Simulation summary

orpiment (As2S3) [P2_1/c], bromine-for-sulfur substitution (site 1 of 3), 1 of 24 replaced
functional: optB86b-vdW
remark: doubtful: it includes the strain energy of another functional's geometry
substitution energy E_sub: 0.38 eV

orthorhombic WNbTa2S8 [Pmm2], bromine-for-sulfur substitution (site 4 of 4), 1 of 32 replaced
functional: rVV10
substitution energy E_sub: -0.10 eV

triclinic Ni3PdTiZrHfAs4 [P1], phosphorus-for-arsenic substitution (5-fold site), 1 of 12 replaced
functional: SOGGA
remark: doubtful: it includes the strain energy of another functional's geometry
substitution energy E_sub: -0.52 eV

tetragonal RuSrO3 [I4/mcm], hafnium-for-ruthenium substitution, 1 of 8 replaced
functional: DFT-r2SCAN
remark: doubtful
substitution energy E_sub: -8.04 eV

tetragonal AuRuTa [I4mm], gallium-for-gold substitution, 1 of 9 replaced
functional: optPBE-vdW
substitution energy E_sub: -0.55 eV

thortveitite (Sc2Si2O7) [C2/m], selenium-for-silicon substitution, 1 of 8 replaced
functional: DFT-r2SCAN
substitution energy E_sub: 8.89 eV

corundum-type In2O3, rhenium-for-indium substitution, 1 of 16 replaced
functional: DFT-PBEsol
substitution energy E_sub: 2.32 eV

δ-Al3Pd2, cobalt-for-palladium substitution, 1 of 18 replaced
functional: rVV10
remark: doubtful: it includes the strain energy of another functional's geometry
substitution energy E_sub: 0.58 eV